{"compound": "CaSe2", "space_group": "Pa-3", "method": "r²SCAN", "density [g/cm3]": 3.87, "decomposition energy (negative if stable) [meV/atom]": 88, "cohesive energy of the solid [eV atom⁻¹]": 3.84}
{"compound": "LuBr2Cl", "space_group": "C2/m, monoclinic", "method": "r2SCAN+rVV10", "Vzz(Lu) [×10²¹ V/m²]": -2.50, "EFG asymmetry parameter η at the Lu site": 0.64, "magnitude of the Lu quadrupole coupling constant [MHz]": 211, "frequency of the uppermost Lu NQR line [MHz]": 43.2, "Vzz(Br) [×10²¹ V/m²]": -11.2, "EFG asymmetry parameter η at the Br site": 0.19}
{"compound": "SrSiH", "space_group": "R-3m, rhombohedral", "method": "r²SCAN", "3p-projected electron count per Si site in the occupied bands": 3.2, "occupied Si 3p band centre relative to EF [eV]": -3.58, "1s-projected electron count per H site in the occupied bands": 1.6, "occupied H 1s band centre relative to EF [eV]": -3.88}
{"compound": "film of CuGaS2(110) on Cu2SiS3(010)", "method": "r2SCAN+rVV10", "work of separation W_sep [J/m²]": 1.39, "closest atomic contact across the interface [Å]": 2.20, "interface dipole Δ [eV]": -0.436}
{"compound": "NaLiSeO4", "space_group": "I-4, tetragonal", "method": "r²SCAN", "distance to the convex hull [meV/atom]": 34, "cohesive energy of the solid [eV atom⁻¹]": 3.86, "density [g/cm3]": 2.78}
{"compound": "HfFeNiAl", "space_group": "F-43m, cubic", "method": "r²SCAN", "magnetic moment [μB/atom]": 0.00}
{"compound": "Na2CdSnO4", "space_group": "P2/m", "system": "neutral O vacancy (next to 1 Cd, 3 Na and 2 Sn), 32-atom cell", "method": "HLE17", "calculated largest eigenvalue gap in the neighborhood of the Fermi level [eV]": 1.400, "calculated highest occupied to lowest unoccupied eigenvalue gap [eV]": 1.400}
{"compound": "ZrNbFe", "space_group": "P4/mmm", "system": "1 + 1 superlattice", "method": "LDA", "volume per atom [Å^3/atom]": 15.8}
{"compound": "SrPtIn2", "space_group": "Cmcm, orthorhombic", "method": "PBEsol+SOC", "highest phonon energy ħω_max [meV]": 21}
{"compound": "Mn24ZrSi7O32F16", "space_group": "Cm", "method": "r2SCAN+U", "modulus of elasticity in shear [GPa]": 39, "E [GPa]": 104}
{"compound": "CeZr2GeO8", "space_group": "I-42m", "method": "r2SCAN+SOC", "VB spin splitting [meV]": 55, "conduction-electron spin splitting [meV]": 30}
{"compound": "SrLaON", "space_group": "R3m, rhombohedral", "method": "r²SCAN", "modulus of elasticity in shear [GPa]": 53.6, "E [GPa]": 137, "Poisson's coefficient ν": 0.28, "density [g/cm3]": 5.87, "bulk modulus B [GPa]": 103, "AU": 0.20}
{"compound": "Ag2BeGeO4", "space_group": "I-4, tetragonal", "method": "Boltzmann equation in the hybrid HSE06", "relative coherence contribution to the lattice thermal conductivity at room temperature (BTE, HSE06) [%]": 12.01, "κL anisotropy (max/min) at room temperature from the HSE06 phonon BTE": 1.39, "lowest directional lattice thermal conductivity at room temperature from the Boltzmann transport equation with HSE06 [W/m-K]": 1.74, "mean relative phonon linewidth at room temperature (BTE, HSE06) [%]": 3.96, "orientation-averaged phonon thermal conductivity at room temperature calculated with the HSE06 hybrid functional [W/m-K]": 2.18}
{"compound": "Sc4Ga3Si", "space_group": "Pmm2, orthorhombic", "method": "r2SCAN, for its lowest face", "surface formation energy per unit area [J/m²]": 1.01, "Φ [eV]": 3.21}
{"compound": "PbSe2", "space_group": "I4/mcm, tetragonal", "method": "r2SCAN+rVV10", "shortest Se–Se bond length [Å]": 2.37, "minimum lead–selenium bond distance d_min [Å]": 3.18}
{"compound": "MgSiB4", "space_group": "P6/mmm, hexagonal", "method": "PET-MAD-S 1.6 (machine-learned potential)", "lowest optical phonon frequency at Γ (imaginary shown as negative) [cm⁻¹]": -43.36}
{"compound": "CuAs3O8", "space_group": "C2/m, monoclinic", "method": "r²SCAN", "first-order pressure coefficient of the electronic gap [meV/GPa]": -125, "calculated band-gap deformation potential dE_g/d ln V [eV]": 2.64, "calculated hydrostatic deformation potential of the lowest direct gap (dE/d ln V) [eV]": 2.78, "bulk modulus B [GPa]": 21.0}
{"compound": "MnNi6Ga", "space_group": "P4/mmm, tetragonal", "system": "-2.4% [001] uniaxial strain", "method": "PBEsol", "magnetic moment [μB/atom]": 0.62}
{"compound": "ScGaAl", "space_group": "Immm, orthorhombic", "method": "r²SCAN", "σ_abs/V for a small spherical nanoparticle in water at λ = 400–700 nm [μm²/μm³]": 12, "σ_abs/V for a small spherical nanoparticle in water at λ = 700–1350 nm [μm²/μm³]": 4.7}
{"compound": "Ba7Ge(BO3)6", "space_group": "R-3", "method": "r²SCAN", "magnitude of the B quadrupole coupling constant [MHz]": 2.50, "frequency of the uppermost B NQR line [MHz]": 1.28}
{"compound": "YCu5 on ZnO(10-10)", "method": "r2SCAN with HSE06 band edges", "remark": "this method failed its lab check", "n-SBH [eV]": -0.43, "p-SBH [eV]": 2.93}
{"compound": "AgZnGaSe3", "space_group": "Cm, monoclinic", "method": "HSE06", "calculated band gap [eV]": 1.06}
{"compound": "PdGeS3", "space_group": "C2/m, monoclinic", "system": "Vac_S (q = 0) defect, 4i site at (0.32, 0, 0.35), S-rich conditions", "method": "r2SCAN+rVV10", "ΔEf without atomic relaxation [eV]": 2.71, "variation of the total magnetic moment [μB]": 0.0}
{"compound": "Ca2YCu", "space_group": "P4mm", "method": "r²SCAN", "ε″ (interband, 0.5 eV)": 45, "ε″ (interband, 0.75 eV)": 60, "ε″ (interband, 1 eV)": 31, "ε″ (interband, 1.25 eV)": 21, "ε″ (interband, 1.5 eV)": 14, "ε″ (interband, 2 eV)": 9.9}